Simulation summary

We ran LDA on tetragonal Al₃Cu₂Ru in P4/mmm and found that its cell volume (Z = 1) is 76.19 Å³.